With DFT (PBEsol), we obtain for a neutral Y-on-Ga antisite in YCu2Ga2 [I4/mmm] (25-atom cell, from the pure elements) a formation energy of 1.96 eV.

With MACE-MPA-0 (machine-learned potential), we obtain for a neutral vacant Ru site in Ru2ZrSi2 [I4/mmm] (25-atom supercell, referenced to the pure elements) a formation energy of 2.17 eV.

Calculations on a neutral vacant S site (site 2 of 2) in ordered PbS0.75Se0.25 [R-3m] (32-atom supercell, referenced to the pure elements) with rVV10 (remark: doubtful: it includes the strain energy of another functional's geometry) yield a formation energy of 2.39 eV.

Calculations on a neutral vacant Fe site in Fe2EuBaO5 [P4/mmm] (36-atom supercell, referenced to the pure elements) with r2SCAN meta-GGA (remark: not the ground state) yield a formation energy of 1.14 eV.

Calculations on a neutral vacant O site in kagome-staircase V2Ni3O8 (O-rich growth conditions) with r2SCAN meta-GGA yield a formation energy of 4.47 eV.

With r2SCAN meta-GGA, we obtain for a neutral vacant Te site in LaAsTe [Pnma] (Te-rich growth conditions) a formation energy of 3.02 eV.

Calculations on a neutral Cd self-interstitial in CdSb2 [I4122] (in the cadmium-rich limit, using a cell of 24 atoms) with r2SCAN meta-GGA yield a formation energy of 0.93 eV.

With MS0, we obtain for a neutral Hf vacancy (13-fold site) in Hf6PtIn2 [P-62m] (27-atom cell, from the pure elements) (remark: doubtful: it includes the strain energy of another functional's geometry) a formation energy of 2.31 eV.